Calculated properties

chalcopyrite lithium aluminum telluride by G0W0 from r2SCAN (with r2SCAN's spin-orbit coupling added) => computed minimum direct band gap (G0W0+SOC) 3.53 eV, lowest direct bandgap relative to the fundamental bandgap (one-shot GW with spin-orbit interaction) 0.00 eV
PbNb$_2$O$_6$ (lead metaniobate) in P-31m by G0W0 from r2SCAN (with r2SCAN's spin-orbit coupling added) => computed minimum direct band gap (G0W0+SOC) 3.71 eV, lowest direct bandgap relative to the fundamental bandgap (one-shot GW with spin-orbit interaction) 0.26 eV
K$_2$Sn$_3$O$_7$ in P-1 by G0W0 from r2SCAN (with r2SCAN's spin-orbit coupling added) => computed minimum direct band gap (G0W0+SOC) 4.89 eV, lowest direct bandgap relative to the fundamental bandgap (one-shot GW with spin-orbit interaction) 0.02 eV
ordered PbTe$_{0.75}$Se$_{0.25}$ in P2/c by G0W0 from r2SCAN (with r2SCAN's spin-orbit coupling added) => computed minimum direct band gap (G0W0+SOC) 0.31 eV, lowest direct bandgap relative to the fundamental bandgap (one-shot GW with spin-orbit interaction) 0.00 eV
Na$_2$BiSbSe$_4$ in P2$_1$/c by G0W0 from r2SCAN (with r2SCAN's spin-orbit coupling added) => computed minimum direct band gap (G0W0+SOC) 1.51 eV, lowest direct bandgap relative to the fundamental bandgap (one-shot GW with spin-orbit interaction) 0.10 eV
Ag2ZnSiSe4 in I-4 by G0W0 from r2SCAN (with r2SCAN's spin-orbit coupling added) => computed minimum direct band gap (G0W0+SOC) 2.05 eV, lowest direct bandgap relative to the fundamental bandgap (one-shot GW with spin-orbit interaction) 0.00 eV
Pb$_2$Y$_2$O$_7$ in Fd-3m by G0W0 from r2SCAN (with r2SCAN's spin-orbit coupling added) => computed minimum direct band gap (G0W0+SOC) 2.48 eV, lowest direct bandgap relative to the fundamental bandgap (one-shot GW with spin-orbit interaction) 0.00 eV
MgHfI3Cl3 in R3 by G0W0 from r2SCAN (with r2SCAN's spin-orbit coupling added) => computed minimum direct band gap (G0W0+SOC) 3.84 eV, lowest direct bandgap relative to the fundamental bandgap (one-shot GW with spin-orbit interaction) 0.00 eV
Mg$_2$BeTeSe$_2$ in Imm2 by G0W0 from r2SCAN (with r2SCAN's spin-orbit coupling added) => computed minimum direct band gap (G0W0+SOC) 4.15 eV, lowest direct bandgap relative to the fundamental bandgap (one-shot GW with spin-orbit interaction) 0.04 eV